DFT results

Crystal  Symmetry  Method  Result  expt.
ZnGaON  Pmc21  r2SCAN shifted to the HSE06 gap  long-wavelength refractive index 2.13; ε_inf 4.52; real part of the complex refractive index at 589 nm 2.27; long-wavelength Δn 0.029; birefringence Δn at 589 nm 0.065; direct optical absorption onset E_onset at 1 μm⁻¹ 2.00 eV  -
LaMnInTe3  Cmcm  r2SCAN+rVV10 shifted to the HSE06 gap  long-wavelength refractive index 3.03; ε_inf 9.16; real part of the complex refractive index at 589 nm 3.81; long-wavelength Δn 0.169; birefringence Δn at 589 nm 0.383; direct optical absorption onset E_onset at 1 μm⁻¹ 1.74 eV  -
zinc-blende copper monochloride  F-43m  r2SCAN shifted to the HSE06 gap  long-wavelength refractive index 2.00; ε_inf 4.02; real part of the complex refractive index at 589 nm 2.10; direct optical absorption onset E_onset at 1 μm⁻¹ 2.42 eV; theoretical blueshift of the absorption onset from the bandgap 0.01 eV; direct optical absorption onset E_onset at 10 μm⁻¹ 5.07 eV  refractive index = 1.996 (single crystal, at 535 nm, 298 K), electronic permittivity = 3.7
Co₃NiLa₄O₁₂  P-1  r2SCAN+U shifted to the HSE06 gap  long-wavelength refractive index 2.63; ε_inf 6.94; real part of the complex refractive index at 589 nm 3.50; long-wavelength Δn 0.176; birefringence Δn at 589 nm 0.702; direct optical absorption onset E_onset at 1 μm⁻¹ 2.04 eV  -
AlYBaSe₄  P2₁/m  r2SCAN+rVV10 shifted to the HSE06 gap  long-wavelength refractive index 2.42; ε_inf 5.87; real part of the complex refractive index at 589 nm 2.57; long-wavelength Δn 0.063; birefringence Δn at 589 nm 0.058; direct optical absorption onset E_onset at 1 μm⁻¹ 3.20 eV  -
FrAuO2  Cmcm  r2SCAN+rVV10 shifted to the HSE06 gap  long-wavelength refractive index 1.91; ε_inf 3.63; real part of the complex refractive index at 589 nm 1.96; long-wavelength Δn 0.377; birefringence Δn at 589 nm 0.425; Abbe's number 24  -
KTaP₄O₁₃  P2₁2₁2₁  r2SCAN shifted to the HSE06 gap  long-wavelength refractive index 1.64; ε_inf 2.70; real part of the complex refractive index at 589 nm 1.66; long-wavelength Δn 0.017; birefringence Δn at 589 nm 0.019; Abbe's number 43  -
Zn₂CaSb₂  P-3m1  r2SCAN+rVV10 shifted to the HSE06 gap  long-wavelength refractive index 3.59; ε_inf 12.9; real part of the complex refractive index at 589 nm 4.42; long-wavelength Δn 0.130; birefringence Δn at 589 nm 0.280; direct optical absorption onset E_onset at 1 μm⁻¹ 1.10 eV  -
Al₃Ba₃As₅  R-3c  r2SCAN+rVV10 shifted to the HSE06 gap  long-wavelength refractive index 2.87; ε_inf 8.21; real part of the complex refractive index at 589 nm 3.44; long-wavelength Δn 0.017; birefringence Δn at 589 nm 0.007; direct optical absorption onset E_onset at 1 μm⁻¹ 2.05 eV  -
MgLiFrTe₂  I-4m2  r2SCAN+rVV10 shifted to the HSE06 gap  long-wavelength refractive index 2.22; ε_inf 4.95; real part of the complex refractive index at 589 nm 2.36; long-wavelength Δn 0.015; birefringence Δn at 589 nm 0.017; Abbe's number 12  -
RhLiGeO₄  Imma  r2SCAN shifted to the HSE06 gap  long-wavelength refractive index 2.07; ε_inf 4.28; real part of the complex refractive index at 589 nm 2.12; long-wavelength Δn 0.113; birefringence Δn at 589 nm 0.134; Abbe's number 28  -
InAgK₂F₆  R-3  r2SCAN shifted to the HSE06 gap  long-wavelength refractive index 1.49; ε_inf 2.21; real part of the complex refractive index at 589 nm 1.50; long-wavelength Δn 0.004; birefringence Δn at 589 nm 0.004; Abbe's number 58  -
ScMgRbBr₆  P-31c  r2SCAN+rVV10 shifted to the HSE06 gap  long-wavelength refractive index 1.76; ε_inf 3.10; real part of the complex refractive index at 589 nm 1.80; long-wavelength Δn 0.017; birefringence Δn at 589 nm 0.021; Abbe's number 27  -
Ba2MnNbO6  Pnma  r2SCAN+U shifted to the HSE06 gap  long-wavelength refractive index 2.22; ε_inf 4.93; real part of the complex refractive index at 589 nm 2.33; long-wavelength Δn 0.028; birefringence Δn at 589 nm 0.039; Abbe's number 12  -
Pb₂Cs₃Br₇  I4/mmm  r2SCAN+rVV10 shifted to the HSE06 gap  long-wavelength refractive index 1.97; ε_inf 3.87; real part of the complex refractive index at 589 nm 2.10; long-wavelength Δn 0.045; birefringence Δn at 589 nm 0.109; direct optical absorption onset E_onset at 1 μm⁻¹ 2.59 eV  -
KH₂Br  Pmmn  r2SCAN+rVV10 shifted to the HSE06 gap  long-wavelength refractive index 1.54; ε_inf 2.38; real part of the complex refractive index at 589 nm 1.56; long-wavelength Δn 0.034; birefringence Δn at 589 nm 0.034; Abbe's number 39  -